tetragonal VMoO$_5$ (space group #85) (-1.2% biaxial strain in the (001) plane) was studied in rev-vdW-DF2, where its out-of-plane strain ε$_⊥$ for the (001) orientation equals 0.983 %.

Within DFT (PBE), tetragonal Mg$_2$CdZnS$_4$ (space group #121) (-2.4% biaxial strain in the (001) plane) is found to have an out-of-plane strain ε$_⊥$ for the (001) orientation of 3.191 %.

Within DFT (PBEsol), Al2AsSb (space group P-4m2) (+0.75% biaxial strain in the (001) plane) is found to have an out-of-plane strain ε$_⊥$ for the (001) orientation of -0.757 %.

tetragonal Zr$_2$Ag (space group #139) (+1.5% biaxial strain in the (001) plane) was studied in DFT (PBEsol), where its out-of-plane strain ε$_⊥$ for the (001) orientation equals -2.179 %.